Computed values

GaHg₂Cl in P2₁/m by r2SCAN+rVV10 → PDOS(E_F) of mercury 5d orbitals per eV per atom of Hg 0.003, PDOS(E_F) of gallium 4s orbitals per eV per atom of Ga 0.014, PDOS(E_F) of gallium 4p orbitals per eV per atom of Ga 0.059, PDOS(E_F) of chlorine 3p orbitals per eV per atom of Cl 0.021
(1 1 0)-oriented Ga₅CuTi₄ surface in P4/m, d_slab = 13.1 Å by r²SCAN → workfunction 3.60 eV
Mn₃OF₅ in C2/m, at a temperature of 300 K by r2SCAN+U → lattice thermal conductivity (k_L) 4.9 W/mK, lattice thermal conductivity κ_pure of isotopically pure material 4.9 W/mK, phonon thermal conductivity for a grain size of 100 nm 4.0 W/mK, lattice contribution to the thermal diffusivity 1.7 mm²/s, constant-volume heat capacity 2.84 MJ/(m³ K), C_v-weighted anharmonic phonon linewidth as % of frequency 2.9
Ca6PtAu5 in Cmmm by r²SCAN → shortest Ca–Pt bond length 3.05 Å, shortest Ca–Au bond length 3.07 Å
La₂RbCsO₄ in P6̄m2 by r²SCAN (remark: without LO-TO splitting) → highest optical phonon frequency at Γ 434 cm-1
cubic magnesium peroxide, biaxially strained by -4.5% in the (001) plane, cell otherwise fixed by LAK → strain-induced change in total energy 51.60 meV/atom, half-trace of the in-plane stress tensor (compression negative) -20.69 GPa
SnZrBaO₅ in Imm2 by r²SCAN → enthalpy of formation -2.91 eV/atom
TaO₂ (tantalum dioxide) in I4₁/a, mobile holes (h⁺) by r2SCAN+SOC (remark: The undoped crystal's own electrons and holes change the coefficient by 10 μV/K or more up to 10¹⁹ per cm³ at 600 K and up to 10²⁰ at 900 K, and the second set's often at heavier doping and lower temperature too. Those values, of which some even have their sign reversed, hang on the gap, and on giving electrons and holes the same relaxation time. r2SCAN usually makes a gap too narrow. HSE06 gives these bands a gap of 1.32 eV; The holes are so heavy that they may hop rather than move in bands, which the calculation assumes) → 300 K Seebeck coefficient when doped to 1e+18 carriers per cubic centimeter 688 μV/K, 300 K Seebeck coefficient when doped to 1e+19 carriers per cubic centimeter 490 μV/K, 300 K Seebeck coefficient when doped to 1e+20 carriers per cubic centimeter 295 μV/K, 300 K Seebeck coefficient when doped to 1e+21 carriers per cubic centimeter 136 μV/K